* hexagonal Ni2SbSe2 (space group P63/mmc, hexagonal): r²SCAN+rVV10 unscreened free-carrier plasma energy ħω_p 3.26 eV, minimum unscreened plasma energy over polarizations 2.34 eV, lowest plasmon frequency 7.43 eV, fraction of incident sunlight absorbed by an opaque specimen 46 %, T_lum (film thickness 10 nm) 24 %, hyperbolic bandwidth 0.00 eV
* monoclinic Zn11YGe (space group C2/m, monoclinic): r2SCAN unscreened free-carrier plasma energy ħω_p 5.48 eV, minimum unscreened plasma energy over polarizations 4.82 eV, lowest plasmon frequency 12.93 eV, −ε′/ε″ (633 nm) 0.28, fraction of incident sunlight absorbed by an opaque specimen 28 %, T_lum (film thickness 10 nm) 10 %
* tetragonal Sn2Ga2Ba (space group I4/mmm, tetragonal): r2SCAN unscreened free-carrier plasma energy ħω_p 5.46 eV, minimum unscreened plasma energy over polarizations 2.58 eV, lowest plasmon frequency 11.44 eV, fraction of incident sunlight absorbed by an opaque specimen 38 %, T_lum (film thickness 10 nm) 15 %, hyperbolic bandwidth 0.18 eV
* orthorhombic PtCe (space group Cmcm, orthorhombic): r2SCAN unscreened free-carrier plasma energy ħω_p 4.59 eV, minimum unscreened plasma energy over polarizations 4.09 eV, fraction of incident sunlight absorbed by an opaque specimen 47 %, T_lum (film thickness 10 nm) 29 %, average imaginary part of the interband relative permittivity (800–2500 nm) 17
* Hf2Rh3In2 (space group R-3m): r2SCAN unscreened free-carrier plasma energy ħω_p 3.54 eV, minimum unscreened plasma energy over polarizations 3.30 eV, lowest plasmon frequency 12.65 eV, fraction of incident sunlight absorbed by an opaque specimen 50 %, T_lum (film thickness 10 nm) 25 %, hyperbolic bandwidth 0.00 eV
* orthorhombic GaRhZr (space group Pnma, orthorhombic): r2SCAN unscreened free-carrier plasma energy ħω_p 2.84 eV, minimum unscreened plasma energy over polarizations 2.72 eV, lowest plasmon frequency 16.88 eV, fraction of incident sunlight absorbed by an opaque specimen 45 %, T_lum (film thickness 10 nm) 23 %, hyperbolic bandwidth 0.00 eV
* tetragonal AgNi4La2Si3 (space group P-4m2, tetragonal): r2SCAN unscreened free-carrier plasma energy ħω_p 4.01 eV, minimum unscreened plasma energy over polarizations 2.84 eV, lowest plasmon frequency 14.36 eV, fraction of incident sunlight absorbed by an opaque specimen 43 %, T_lum (film thickness 10 nm) 29 %, hyperbolic bandwidth 0.00 eV
* orthorhombic NiBaSi (space group Pnma, orthorhombic): r2SCAN unscreened free-carrier plasma energy ħω_p 1.85 eV, minimum unscreened plasma energy over polarizations 1.40 eV, lowest plasmon frequency 10.55 eV, fraction of incident sunlight absorbed by an opaque specimen 52 %, T_lum (film thickness 10 nm) 44 %, hyperbolic bandwidth 0.00 eV
* tetragonal AlInCu2Pd2Zr2 (space group P-4m2, tetragonal): r2SCAN unscreened free-carrier plasma energy ħω_p 3.67 eV, minimum unscreened plasma energy over polarizations 3.55 eV, lowest plasmon frequency 13.79 eV, −ε′/ε″ (633 nm) 0.01, fraction of incident sunlight absorbed by an opaque specimen 49 %, T_lum (film thickness 10 nm) 36 %
* cubic ZnNi4Nb (space group F-43m, cubic): r2SCAN unscreened free-carrier plasma energy ħω_p 3.23 eV, lowest plasmon frequency 15.34 eV, −ε′/ε″ (633 nm) 0.10, fraction of incident sunlight absorbed by an opaque specimen 35 %, T_lum (film thickness 10 nm) 18 %, average imaginary part of the interband relative permittivity (800–2500 nm) 61
* NbSe5 (space group Cmcm): r²SCAN+rVV10 unscreened free-carrier plasma energy ħω_p 3.36 eV, minimum unscreened plasma energy over polarizations 0.80 eV, lowest plasmon frequency 7.59 eV, fraction of incident sunlight absorbed by an opaque specimen 57 %, hyperbolic bandwidth 0.06 eV
* Au3Al (space group Immm): r2SCAN unscreened free-carrier plasma energy ħω_p 6.70 eV, minimum unscreened plasma energy over polarizations 5.37 eV, lowest plasmon frequency 11.88 eV, −ε′/ε″ (633 nm) 0.79, fraction of incident sunlight absorbed by an opaque specimen 28 %, T_lum (film thickness 10 nm) 27 %
* Ba4NiGa3 (space group Pmm2): r2SCAN unscreened free-carrier plasma energy ħω_p 2.16 eV, minimum unscreened plasma energy over polarizations 1.20 eV, lowest plasmon frequency 9.04 eV, fraction of incident sunlight absorbed by an opaque specimen 50 %, T_lum (film thickness 10 nm) 30 %, hyperbolic bandwidth 0.00 eV
* orthorhombic Rh3Co3Nb2 (space group Pmmm, orthorhombic): r2SCAN unscreened free-carrier plasma energy ħω_p 4.20 eV, minimum unscreened plasma energy over polarizations 3.55 eV, lowest plasmon frequency 9.83 eV, fraction of incident sunlight absorbed by an opaque specimen 38 %, T_lum (film thickness 10 nm) 8 %, hyperbolic bandwidth 0.00 eV
* orthorhombic Ga2In8Ag (space group Immm, orthorhombic): r2SCAN unscreened free-carrier plasma energy ħω_p 7.62 eV, minimum unscreened plasma energy over polarizations 7.48 eV, lowest plasmon frequency 11.33 eV, −ε′/ε″ (633 nm) 2.3, fraction of incident sunlight absorbed by an opaque specimen 11 %, T_lum (film thickness 10 nm) 14 %
* V5Mo2Ir (space group I4/mmm): r2SCAN unscreened free-carrier plasma energy ħω_p 5.33 eV, lowest plasmon frequency 11.20 eV, −ε′/ε″ (633 nm) 0.07, fraction of incident sunlight absorbed by an opaque specimen 35 %, T_lum (film thickness 10 nm) 16 %, hyperbolic bandwidth 0.00 eV
* orthorhombic GaNb2Zr (space group Cmcm, orthorhombic): r2SCAN unscreened free-carrier plasma energy ħω_p 4.17 eV, minimum unscreened plasma energy over polarizations 2.73 eV, lowest plasmon frequency 18.43 eV, −ε′/ε″ (633 nm) 0.15, fraction of incident sunlight absorbed by an opaque specimen 38 %, T_lum (film thickness 10 nm) 22 %
* tetragonal Zn2HfCa (space group P4/mmm, tetragonal): r2SCAN unscreened free-carrier plasma energy ħω_p 3.94 eV, minimum unscreened plasma energy over polarizations 2.41 eV, lowest plasmon frequency 13.36 eV, fraction of incident sunlight absorbed by an opaque specimen 45 %, T_lum (film thickness 10 nm) 24 %, hyperbolic bandwidth 0.09 eV
* LaNiAgP2 (space group P4/nmm): r2SCAN unscreened free-carrier plasma energy ħω_p 2.92 eV, minimum unscreened plasma energy over polarizations 2.73 eV, lowest plasmon frequency 15.64 eV, fraction of incident sunlight absorbed by an opaque specimen 53 %, T_lum (film thickness 10 nm) 29 %, hyperbolic bandwidth 0.00 eV
* TaFe (space group Pm-3m): r2SCAN unscreened free-carrier plasma energy ħω_p 5.49 eV, lowest plasmon frequency 20.94 eV, fraction of incident sunlight absorbed by an opaque specimen 43 %, T_lum (film thickness 10 nm) 19 %, average imaginary part of the interband relative permittivity (800–2500 nm) 26
* tetragonal AgPd4Ba2Sb3 (space group P-4m2, tetragonal): r2SCAN unscreened free-carrier plasma energy ħω_p 3.89 eV, minimum unscreened plasma energy over polarizations 2.91 eV, lowest plasmon frequency 11.72 eV, −ε′/ε″ (633 nm) 0.13, fraction of incident sunlight absorbed by an opaque specimen 48 %, T_lum (film thickness 10 nm) 46 %
* orthorhombic Ni5Y3Si (space group Imma, orthorhombic): r2SCAN unscreened free-carrier plasma energy ħω_p 2.79 eV, minimum unscreened plasma energy over polarizations 2.31 eV, lowest plasmon frequency 14.68 eV, −ε′/ε″ (633 nm) 0.21, fraction of incident sunlight absorbed by an opaque specimen 42 %, T_lum (film thickness 10 nm) 29 %
* tetragonal GaMnRu2 (space group P4/mmm, tetragonal): r2SCAN unscreened free-carrier plasma energy ħω_p 4.35 eV, minimum unscreened plasma energy over polarizations 1.61 eV, lowest plasmon frequency 20.04 eV, −ε′/ε″ (633 nm) 0.05, fraction of incident sunlight absorbed by an opaque specimen 39 %, T_lum (film thickness 10 nm) 17 %
* InRh4S8 (space group F-43m): r2SCAN unscreened free-carrier plasma energy ħω_p 1.39 eV, lowest plasmon frequency 20.19 eV, fraction of incident sunlight absorbed by an opaque specimen 65 %, T_lum (film thickness 10 nm) 35 %, average imaginary part of the interband relative permittivity (800–2500 nm) 3.8